DFT results

Boltzmann equation in the hybrid HSE06 predicts that CuAu-ordered copper gallium diselenide (temperature: 300) has a HSE06 lattice thermal conductivity κ_lat at 300 K, averaged over x, y and z of 8.1 W/m·K, a HSE06 Boltzmann-transport lattice thermal conductivity κl along the poorest-conducting direction at 300 K of 6.58 W/m·K, a ratio of maximum to minimum directional lattice thermal conductivity at 300 K from the Boltzmann transport equation with HSE06 of 1.34, an average phonon broadening relative to mode frequency at 300 K from the BTE with the HSE06 hybrid functional of 1.93 % and a κC/(κP + κC) at 300 K (phonon BTE, HSE06) of 0.85 %.